Simulation summary

Calculations on RbLiHgF₆ [P312] with r2SCAN yield an electric field gradient Vzz at Rb of -5.30 ×10²¹ V/m², an EFG asymmetry (Rb) of 0.00, a Rb NQCC (absolute value) of 17.1 MHz, a frequency of the uppermost Rb NQR line of 8.56 MHz, an electric field gradient Vzz at Li of -0.014 ×10²¹ V/m² and an EFG asymmetry (Li) of 0.00.